First-principles data

We ran r²SCAN with independent particles and HSE06's gap on Y3GaS6 (space group Cmc21) and found that its V-number is 14.9, its polarization-dependent absorption edge shift is 0.14 eV, its IPA optical dielectric constant is 5.85, its maximum theoretical power conversion efficiency (PCE) of a solar absorber layer 500 nm thick is 2.3 % and its α(589 nm) is 0.00 per μm.